Simulation summary

- ZnBeSe2 (P-4m2, No. 115), valence-band holes: r²SCAN+SOC Seebeck coefficient at 900 K (doping 1e+18 per cm³) 658 μV/K, Seebeck coefficient at 900 K (doping 1e+19 per cm³) 461 μV/K, Seebeck coefficient at 900 K (doping 1e+20 per cm³) 275 μV/K, Seebeck coefficient at 900 K (doping 1e+21 per cm³) 129 μV/K
- CaYCuSe3 (Cmcm, No. 63), free carriers (electrons): HSE06+SOC Seebeck coefficient at 900 K (doping 1e+18 per cm³) -597 μV/K, Seebeck coefficient at 900 K (doping 1e+19 per cm³) -399 μV/K, Seebeck coefficient at 900 K (doping 1e+20 per cm³) -209 μV/K, Seebeck coefficient at 900 K (doping 1e+21 per cm³) -68 μV/K
- Ag2AuAsS4 (I-4, No. 82), free carriers (electrons): HSE06+SOC Seebeck coefficient at 900 K (doping 1e+18 per cm³) -386 μV/K, Seebeck coefficient at 900 K (doping 1e+19 per cm³) -218 μV/K, Seebeck coefficient at 900 K (doping 1e+20 per cm³) -93 μV/K
- PtSnTe (Pca21, No. 29), valence-band holes: HSE06+SOC Seebeck coefficient at 900 K (doping 1e+18 per cm³) 73 μV/K, Seebeck coefficient at 900 K (doping 1e+19 per cm³) 112 μV/K, Seebeck coefficient at 900 K (doping 1e+20 per cm³) 242 μV/K, Seebeck coefficient at 900 K (doping 1e+21 per cm³) 120 μV/K
- Au2HfTe3 (C2/m, No. 12), free carriers (electrons): r²SCAN+SOC (remark: The undoped crystal's own electrons and holes change the coefficient by 10 μV/K or more up to 10¹⁹ per cm³ at 600 K and up to 10²⁰ at 900 K, and the second set's often at heavier doping and lower temperature too. Those values hang on the gap, and on giving electrons and holes the same relaxation time. r2SCAN usually makes a gap too narrow. HSE06 gives these bands a gap of 0.71 eV) Seebeck coefficient at 900 K (doping 1e+18 per cm³) -72 μV/K, Seebeck coefficient at 900 K (doping 1e+19 per cm³) -142 μV/K, Seebeck coefficient at 900 K (doping 1e+20 per cm³) -283 μV/K, Seebeck coefficient at 900 K (doping 1e+21 per cm³) -118 μV/K
- Ba2LaTaO6 (C2/m, No. 12), valence-band holes: r²SCAN+SOC Seebeck coefficient at 900 K (doping 1e+18 per cm³) 878 μV/K, Seebeck coefficient at 900 K (doping 1e+19 per cm³) 679 μV/K, Seebeck coefficient at 900 K (doping 1e+20 per cm³) 481 μV/K, Seebeck coefficient at 900 K (doping 1e+21 per cm³) 284 μV/K
- pyroxene-type BiGaO3, valence-band holes: r²SCAN+SOC Seebeck coefficient at 900 K (doping 1e+18 per cm³) 776 μV/K, Seebeck coefficient at 900 K (doping 1e+19 per cm³) 578 μV/K, Seebeck coefficient at 900 K (doping 1e+20 per cm³) 381 μV/K, Seebeck coefficient at 900 K (doping 1e+21 per cm³) 190 μV/K
- Rb4OBr2 (I4/mmm, No. 139), free carriers (electrons): HSE06+SOC Seebeck coefficient at 900 K (doping 1e+18 per cm³) -522 μV/K, Seebeck coefficient at 900 K (doping 1e+19 per cm³) -326 μV/K, Seebeck coefficient at 900 K (doping 1e+20 per cm³) -146 μV/K
- YPtGe2 (Immm), electrons: r²SCAN+SOC (remark: The undoped crystal's own electrons and holes change the coefficient by 10 μV/K or more up to 10²¹ per cm³ at 300 K, up to 10²¹ at 600 K and up to 10²¹ at 900 K, and the second set's often at heavier doping and lower temperature too. Those values, of which some even have their sign reversed, hang on the overlap, and on giving electrons and holes the same relaxation time. HSE06 gives these bands no gap) Seebeck coefficient at 900 K (doping 1e+18 per cm³) 8 μV/K, Seebeck coefficient at 900 K (doping 1e+19 per cm³) 8 μV/K, Seebeck coefficient at 900 K (doping 1e+20 per cm³) 8 μV/K, Seebeck coefficient at 900 K (doping 1e+21 per cm³) 6 μV/K
- Li2Nb4O11 (C2/c, No. 15), free carriers (electrons): HSE06+SOC Seebeck coefficient at 900 K (doping 1e+18 per cm³) -741 μV/K, Seebeck coefficient at 900 K (doping 1e+19 per cm³) -543 μV/K, Seebeck coefficient at 900 K (doping 1e+20 per cm³) -345 μV/K, Seebeck coefficient at 900 K (doping 1e+21 per cm³) -151 μV/K
- SrIr2B2 (Fddd, No. 70), free carriers (electrons): r²SCAN+SOC (remark: The undoped crystal's own electrons and holes change the coefficient by 10 μV/K or more up to 10²¹ per cm³ at 300 K, up to 10²¹ at 600 K and up to 10²¹ at 900 K, and the second set's often at heavier doping and lower temperature too. Those values, of which some even have their sign reversed, hang on the overlap, and on giving electrons and holes the same relaxation time. r2SCAN can close a real gap. HSE06 gives these bands no gap) Seebeck coefficient at 900 K (doping 1e+18 per cm³) 33 μV/K, Seebeck coefficient at 900 K (doping 1e+19 per cm³) 33 μV/K, Seebeck coefficient at 900 K (doping 1e+20 per cm³) 32 μV/K, Seebeck coefficient at 900 K (doping 1e+21 per cm³) 11 μV/K
- antiperovskite Ni3InN, valence-band holes: HSE06+SOC Seebeck coefficient at 900 K (doping 1e+18 per cm³) 20 μV/K, Seebeck coefficient at 900 K (doping 1e+19 per cm³) 20 μV/K, Seebeck coefficient at 900 K (doping 1e+20 per cm³) 20 μV/K, Seebeck coefficient at 900 K (doping 1e+21 per cm³) 21 μV/K